DFT results

When ScVB4 [P6/mmm, #191] is calculated with WC (remark: doubtful: it includes the strain energy of another functional's geometry), the formation enthalpy is -0.92 eV/atom.